First-principles data

## rhombohedral CaNiCuGa in No. 160
DFT (r2SCAN) results
shear modulus: 32.9 GPa
Young's modulus: 85.4 GPa
Poisson ratio: 0.30
density: 5.25 g/cm³
hydrostatic bulk modulus: 65.2 GPa
universal anisotropy index: 2.5

## orthorhombic Ba2MoO5 in No. 33, temperature: 300 K
DFT (r2SCAN) results
median free path (heat carriers): 14 nm
median speed (heat carriers): 2.2 km/s
median lifetime (heat carriers): 6.6 ps

## non-crystalline In2O3–SiO2–Ga2O3 (52.8 mol% In2O3, 37.4 mol% SiO2, 9.8 mol% Ga2O3)
r2SCAN with HSE06's shift results
remark: a learned potential made the glass
refractive index at 633 nm: 1.918

## monoclinic Pb2ZnO2Cl2 in No. 12
DFT (r2SCAN) results
electron effective mass: 0.45 m_e

## orthorhombic ZrGeTe4 in No. 36, structure from r2SCAN with the rVV10 vdW correction
DD-r2SCANH results
computed least direct gap: 0.87 eV

## trigonal Tl3Zn2NiF9 in No. 164
r2SCAN+U results
field gradient Vzz (Zn): -0.02 ×10²¹ V/m²
field gradient's asymmetry (Zn): 0.38
quadrupole coupling size (Zn): 0.060 MHz
highest NQR line (Zn): 0.018 MHz
field gradient Vzz (Ni): 0.01 ×10²¹ V/m²
field gradient's asymmetry (Ni): 0.24

## orthorhombic InB2As2Sb in No. 44
PET-OMAD-S (machine-learned potential) results
remark: without LO-TO splitting
highest zone-center phonon: 629 cm-1

## hexagonal BN, Ge(B), growth conditions most conducive to defect formation
r2SCAN+rVV10 with HSE06 band edges results
remark: The perfect crystal gains by a distortion that a defect or a carrier set off in another calculation, so it is probably unstable at 0 K, and these numbers are for the undistorted form
formation energy with Fermi level in mid gap: 3.87 eV